Crystal; Space group; Theory; Remark; Result
Ta₅NbSb₂; No. 115; DFT-r2SCAN; -; "volume of the conventional unit cell 146.8 Å³; number of atoms in the cell 8"
TiRhAs; No. 62; DFT-r2SCAN; -; volume of the unit cell (Z = 4) 179.3 Å³
Cd7Se2Te5; R3m; DFT-r2SCAN; -; unit cell volume (hexagonal axes, Z = 3) 1402 Å³
Ga₂AlN₃; No. 164; DFT-PBE; -; unit cell volume (Z = 1) 56.33 Å³
Li₈TaNb₇O₂₄; No. 146; DFT-r2SCAN; -; unit cell volume (hexagonal axes, 120 atoms) 1268 Å³
C₄H₆O₂; No. 14; PET-OMat-S+D3(BJ) (machine-learned potential); -; "cell volume (Z = 8) 824.9 Å³; volume per atom 8.593 Å³"
TaBO₄; No. 88; DFT-r2SCAN; -; unit cell volume (24 atoms) 195.1 Å³
Sr₂AgAu₄Sb₃; No. 115; vdW-DF-cx; -; "unit-cell volume 243.4 Å³; number of formula units Z 1"
LaMg₄Zn₂; No. 58; DFT-r2SCAN; -; volume of the unit cell (Z = 2) 314.4 Å³
Au₃Cu₂Ag; No. 12; HSEsol; -; "unit cell volume (Z = 2) 182.4 Å³; volume per atom 15.20 Å³"
Bi₄Ti₃O₁₂; No. 12; DFT-r2SCAN; -; unit-cell volume (Z = 2) 491.7 Å³
Al₄AsPSb₂; No. 6; PET-OMAD-S+D3(BJ) (machine-learned potential); -; "unit cell volume 194.4 Å³; number of atoms in the cell 8"
SrAl₂S₂Se₂; No. 66; DFT-r2SCAN; -; "conventional cell volume 712.7 Å³; number of atoms in the cell 28"
LiNi₂IO₆; No. 146; PET-OMat-S (machine-learned potential); -; unit cell volume (hexagonal axes, 30 atoms) 326.2 Å³
PdIn2SnO6; R3; SevenNet-l3i5 (machine-learned potential); -; volume of the conventional unit cell (hexagonal axes, 30 atoms) 393.0 Å³
In₂YAlN₄; No. 40; DFT-PBEsol; doubtful: it relaxed to a cell whose proportions differ from the given one's by over 8%; "conventional cell volume 467.6 Å³; number of atoms in the cell 32"
C₃Bi₂Se₂; No. 164; DFT-r2SCAN; -; cell volume (Z = 2) 314.2 Å³
Mg; No. 166; MEAM (force field); -; "volume of the conventional unit cell (hexagonal axes, 9 atoms) 208.6 Å³; volume per atom 23.18 Å³"
NaH₃ZnO₃; No. 106; DFT-HSE06; -; cell volume V (64 atoms) 629.8 Å³
Hg₃As₂Br₂; No. 2; r2SCAN+rVV10; -; unit-cell volume (7 atoms) 192.2 Å³
NaSr2AcSe4; P2/m; DFT-r2SCAN; -; unit cell volume (Z = 1) 245.8 Å³
LaAuO; No. 129; mBEEF; -; "cell volume 123.9 Å³; number of atoms in the cell 6"
Zr₆CoAlSb; No. 189; DFT-PBEsol; -; "volume of the conventional unit cell (18 atoms) 361.0 Å³; volume per atom 20.05 Å³"
Sr₂Si₅N₈; No. 31; DFT-r2SCAN; -; "unit-cell volume 363.9 Å³; number of formula units Z 2"
GaAlP₂; No. 115; GFN1-xTB (tight binding); -; unit cell volume (4 atoms) 87.65 Å³
WMo2; P-3m1; DFT-r2SCAN; -; "volume of the conventional unit cell (3 atoms) 47.39 Å³; volume per atom 15.80 Å³"
Na₄P₂O₇; No. 19; DFT-r2SCAN; -; "unit cell volume (Z = 4) 671.8 Å³; volume per atom 12.92 Å³"
Ba₃BiFe₂O₉; No. 164; r2SCAN+U; -; "volume of the conventional unit cell 203.1 Å³; number of atoms in the cell 15"
Ge₂ZrHfO₆; No. 38; DFT-PBE; -; cell volume V (20 atoms) 286.7 Å³
CaZr2Ru2; I4/mmm; PET-OMat-S (machine-learned potential); -; "conventional cell volume 223.0 Å³; number of atoms in the cell 10"
Au₇Ag₂In₂; No. 12; MACE-MPA-0 (machine-learned potential); -; unit cell volume (22 atoms) 440.1 Å³
C15 NbCo2; Fd-3m; DFT-r2SCAN; -; unit cell volume (Z = 8) 296.8 Å³